C$_{18}$H$_{22}$CuN$_4$O$_8$ (space group P-1, No. 2) was studied in r2SCAN+rVV10 shifted to the HSE06 gap, where its lowest photon energy with direct absorption coefficient α$_{dir}$ ≥ 1 μm⁻¹ equals 4.27 eV, its theoretical absorption onset energy minus bandgap equals 0.58 eV, its lowest photon energy with direct absorption coefficient α$_{dir}$ ≥ 10 μm⁻¹ equals 4.51 eV, its α$_{dir}$(589 nm) equals 0.00 per μm and its maximum theoretical PV efficiency for a 0.5-micrometer-thick absorber (direct absorption only) equals 0.1 %. Cs$_4$Na$_4$Po$_3$Te (space group I4mm, No. 107) was studied in DFT (PBEsol), where its average electronic part of the relative permittivity equals 4.884 and its polarization-averaged long-wavelength refractive index equals 2.210. Within r2SCAN shifted to the HSE06 gap, KZnSeF (space group P63mc) is found to have a static refractive index n(0) of 1.95, an electronic part of the relative permittivity (ε$_{el}$) of 3.80, a refractive index at 589 nm of 2.03, a static electronic birefringence of 0.290, a double refraction for 589 nm light of 0.364 and a constringence of 14. Within r2SCAN+U and HSE06, MnFeV$_4$O$_{12}$ (space group C2, No. 5) is found to have a max. longitudinal piezo coefficient e of 0.11 C/m², a longitudinal d$_{max}$ of 2.2 pC/N, a largest piezoelectric shear constant d of 8.5 pC/N, a magnitude of the hydrostatic piezoelectric coefficient d$_h$ of 0.9 pC/N, a maximum longitudinal piezoelectric voltage coefficient of 26.1 mV m/N and a largest electromechanical coupling k_t² of 0.2 %. Ag$_5$Zn$_3$ (space group Cmmm, No. 65) was studied in DFT (r2SCAN), where its resistivity × MFP, worst axis equals 11.0 ×10⁻¹⁶ Ω m². Within r2SCAN+rVV10, GdSiTe$_3$ (space group R-3, No. 148) is found to have a mean atomic volume of 33.6 Å3/atom. a (100)-oriented BaDy$_2$NiO$_5$ surface (space group Immm, No. 71) (slab thickness = 3.7 Å) was studied in DFT (PBEsol), where its vacuum work function equals 3.04 eV. PdTe (space group Fm-3m) was studied in DFT (PBEsol), where its formation energy from the elements equals -0.29 eV/atom. In the lab, PdTe (P63/mmc) shows a formation enthalpy of -39 kJ/mol (298 K). Within PBEsol+SOC, a neutral Rh-on-Cd antisite in CdRh2O4 (space group Fd-3m) (28-atom cell) is found to have a total spin moment per cell of 2.979 μB, a maximum site-projected spin moment of 1.709 μB and a maximum absolute site-resolved orbital moment m$_{orb}$ of 0.251 μB. LuNiO$_2$ (space group C2/m, No. 12) (u: 5.9, double counting: following, bands: pbesol, kelvin: 600) was studied in PBEsol+DMFT at 600 K with U = 5.9 eV, paramagnetic, where its DMFT gap in the paramagnetic phase equals 1.2 eV, its maximum persistent local magnetic moment along one axis in the paramagnetic state (DMFT) equals 1.03 μB and its largest single-axis instantaneous local moment from dynamical mean-field theory equals 1.19 μB. Within DFT (r2SCAN), La2Ir3Al9 (space group C2/c) is found to have an electric field gradient (EFG) V$_{zz}$ at lanthanum nuclei of -1.59 ×10²¹ V/m², a quadrupole asymmetry parameter for lanthanum of 0.67, a size of the La NMR quadrupolar coupling C$_Q$ of 7.90 MHz and a highest zero-field quadrupole resonance frequency of the La nuclei of 1.61 MHz. HfMo4 (space group R-3m) was studied in DFT (r2SCAN), where its ρ$_{calc}$ equals 11.32 g cm⁻³, its average nearest-neighbour interatomic distance equals 2.720 angstrom, its a equals 4.525 angstrom, its unit-cell parameter c equals 13.96 angstrom and its average distance from the Hf site to its 8 nearest neighbors equals 2.813 angstrom. Within hybrid DFT (HSE06), Tl$_2$RaO$_2$ (space group R-3m, No. 166) is found to have a theoretical smallest direct gap of 2.24 eV, a theoretical band gap with SOC of 1.90 eV and a theoretical direct gap E$_g$,dir with spin-orbit coupling included of 2.13 eV. Within DFT (r2SCAN), RbTl$_2$TaF$_8$ (space group P2/m, No. 10) is found to have a mean atomic volume of 21.4 Å3/atom. Ti$_3$Ir$_2$PdGaAl$_2$ (space group Amm2, No. 38) was studied in DFT (LDA), where its density of electronic states g(E) within roughly 0.2 eV on either side of the Fermi level equals 0.417 states/eV per atom. Within hybrid DFT (HSE06), LiMgAg$_2$Au$_3$ (space group C2, No. 5) is found to have a density of electronic states g(E) within roughly 0.2 eV on either side of the Fermi level of 0.204 states/eV per atom.